DFT results

Crystal & Symmetry & System & expt. & Functional & Remark & Formation energy [eV/atom] \\
\hline
α-CNb2 & Pnma & - & CNb2 (phase not stated): formation enthalpy -45.4 kcal/mol (298 K) & HSE06 & - & -0.66 \\
CuO8P2Ti & P2_1/m & - & - & r2SCAN & - & -2.35 \\
FePd2Ni & P2/m & - & - & RPA@PBEsol & doubtful: it includes the strain energy of another functional's geometry & -0.08 \\
TaRh2 & Pnma & - & - & r2SCAN & - & -0.62 \\
AuCuSi2Sr & I-4m2 & - & - & vdW-DF3-opt2 & doubtful: it includes the strain energy of another functional's geometry & -0.45 \\
F4LiNa2 & Fd-3m & - & - & PBEsol & - & -2.25 \\
Co2MnGe0.5Sn0.5 & Fm-3m & random substitutional alloy & - & r2SCAN & - & -0.19 \\
AgNbO3 & Pbcm & - & - & r2SCAN & - & -2.08 \\
WGe2 & I4/mmm & - & - & r2SCAN & - & 0.13 \\
KHf4(CN2)2F13 & P-421m & - & - & r2SCAN & - & -2.96 \\
TaPdCu4 & F-43m & - & - & r2SCAN & - & -0.10 \\
AgGe4La2Ni & Amm2 & - & - & mBEEF & doubtful: it includes the strain energy of another functional's geometry & -0.70 \\
CaCu4Sb2 & P4_2/mnm & - & - & PET-MAD-S 1.6 (machine-learned potential) & - & -0.28 \\
HfZrTi2Ge2Si6 & C2 & - & - & r2SCAN & - & -0.46 \\
B4NSc2Ti & R3m & - & - & r2SCAN & - & -1.22 \\
Sb2WZr6 & P-62m & - & - & r²SCAN+rVV10 & - & -0.47 \\
Cd2Cu2O5 & P4_2/m & - & - & r2SCAN & - & -0.82 \\
K5SrTaP4 & Cc & - & - & r²SCAN+rVV10 & - & -0.78 \\
Sr2Pt3Zn5 & Ibam & - & - & r2SCAN & - & -0.64 \\
CoO2Se2Sr2Zn & P3m1 & - & - & HSE06 & - & -1.93 \\
NbWMo2 & Immm & - & - & r2SCAN & - & -0.06 \\
C5H12ClGaO & P21/c & - & - & r²SCAN+rVV10 & - & -0.40 \\
TiFeO3 & R-3c & - & TiFeO3 (ilmenite, R-3): formation enthalpy -1231.2 kJ/mol (298.15 K) & AM05 & not the ground state; doubtful: it includes the strain energy of another functional's geometry & -2.05 \\
As3SSc2Y2 & Cmmm & - & - & WC & doubtful: it includes the strain energy of another functional's geometry & -1.63 \\
BaMg2Ag4 & I4/mmm & - & - & r2SCAN & - & -0.21 \\
Mo4Se3Te5 & Cm & - & - & rev-vdW-DF2 & - & -0.40 \\
TaFePd6 & P4/mmm & - & - & r2SCAN & - & -0.35 \\
BaLaMgRuO6 & I-4 & - & - & r2SCAN & - & -2.65 \\
AsBi8Cd16O48Sb7 & R3 & - & - & r²SCANh & - & -1.37 \\
AlNbRh2 & Fm-3m & - & - & PBEsol & - & -0.63 \\
LaLuO6Y2 & Pm & - & - & LDA & - & -3.89 \\
As2CsTa & I-42d & - & - & HSE06 & - & -0.31 \\